Ti2Bi (I4/mmm) / r²SCAN / bulk modulus 76 GPa
tetragonal AgCu$_{2}$SiSe$_{4}$ (I$\bar{4}$2m) / r²SCAN / volume 21.9 Å³ per atom
rhombohedral TlCeTe$_{2}$ (R$\bar{3}$m) / r²SCAN+rVV10 / mean electron effective mass 14.00 electron masses
monoclinic Sr$_{3}$Ga$_{2}$As$_{4}$ (C2/c), calculated at 300 K / r²SCAN+rVV10 / lattice thermal conductivity (a) 1.8 W/(m K) / lattice thermal conductivity (b) 2.0 W/(m K) / lattice thermal conductivity (c) 1.6 W/(m K)